DFT results

- As4 Fe6 Mg1 (No. 187): r2SCAN first-neighbor distance r(Fe–As) 2.37 Å, first-neighbor distance r(Mg–As) 2.82 Å
- Cu1 Rh2 Sc4 Zn1 (No. 166): r2SCAN wavelength of the dip in reflectivity 430 nm, dip reflectivity R_dip 34 %